Compound; Space group; Case; Functional; Intraband plasma frequency [eV]
Al2Th; #194; wavelength: 200, thickness: 10; r²SCAN, from the optical spectrum; 3.18
GaInMg5; #12; -; r²SCAN, from the optical spectrum; 5.03
Sn2Li; #123; -; r²SCAN, from the optical spectrum; 8.65
PdPo3Te2; #164; -; r²SCAN, from the optical spectrum; 4.70